| Crystal | Symmetry | Theory | Excess of the least direct gap over the band gap by DD-r2SCANH [eV] |
|---|---|---|---|
| antifluorite lithium oxide | - | DD-r2SCANH | 0.53 |
| Na3LiWO5 | P-1 | DD-r2SCANH with spin-orbit coupling | 0.00 |
| CaGa2SiO6 | C2 | DD-r2SCANH with spin-orbit coupling | 0.18 |
| PbBiO(PO4) | P-1 | DD-r2SCANH with spin-orbit coupling | 0.10 |
| strontium silver zirconium fluoride (SrAg2ZrF8) | I4/mmm | DD-r2SCANH with spin-orbit coupling | 0.00 |
| GaAlCl4 | P4/n | DD-r2SCANH with spin-orbit coupling | 0.15 |
| NaZnP | P4/nmm | DD-r2SCANH with spin-orbit coupling | 0.00 |
| Hg4CdO5 | C2 | DD-r2SCANH with spin-orbit coupling | 0.05 |